Computed values

GGA-PBEsol predicts that gamma''-NbNi3 in I4/mmm has a C13 of 178.5 GPa, a C33 of 338.1 GPa, a C44 of 126.5 GPa, a Poisson's ratio (Hill) of 0.314, a longitudinal wave velocity of the polycrystalline aggregate of 6.236 km/s and a polycrystalline transverse sound velocity of 3.245 km/s.
r²SCAN predicts that Ta3Ni4Ir3Pt2 in P-1 has a formation energy from the elements of -0.56 eV per atom.
r²SCAN+rVV10 gives K2HfNiAs2 in P-4m2 a net spin moment of 0.00 μB/atom.
r²SCAN+rVV10 gives Li3CuSn in R3m a calculated band-gap energy of 0.00 eV.